First-principles data

Mo₃PdSe₈ (molybdenum palladium selenide) [R3̄]
functional: SevenNet-l3i5 (machine-learned potential)
Voigt–Reuss–Hill shear modulus: 33.31 GPa
E_Hill: 91.26 GPa
maximum phonon frequency at Γ (simulation cell): 212.0 1/cm
energy of mixing ΔE_mix (reference states: PdSe₂ and MoSe₂, both in space group Pbca): -19.41 meV per atom
VRH Poisson's ratio: 0.370
vL (polycrystal): 4.792 km/s

SrAuSi [P63/mmc]
functional: PET-OMat-S (machine-learned potential)
Voigt–Reuss–Hill shear modulus: 28.65 GPa
E_Hill: 74.24 GPa
single-crystal elastic constant C11: 121.3 GPa
single-crystal elastic constant C12: 60.24 GPa
single-crystal elastic constant C13: 32.89 GPa
single-crystal elastic constant C33: 76.53 GPa

Rb₃K₂CuAsP [R3m]
functional: GAM
Voigt–Reuss–Hill shear modulus: 7.00 GPa
E_Hill: 18.16 GPa
maximum phonon frequency at Γ (simulation cell): 306.3 1/cm
energy of mixing ΔE_mix (reference states: Rb₃K₂CuP₂ and Rb₃K₂CuAs₂, both in space group R3̄m): 0.451 meV per atom
VRH Poisson's ratio: 0.298
vL (polycrystal): 2.826 km/s

Y3RuAu2 [P4/mmm]
functional: SevenNet-0 (machine-learned potential)
Voigt–Reuss–Hill shear modulus: 22.35 GPa
E_Hill: 62.38 GPa
single-crystal elastic constant C11: 131.7 GPa
single-crystal elastic constant C12: 84.22 GPa
single-crystal elastic constant C13: 84.46 GPa
single-crystal elastic constant C33: 127.7 GPa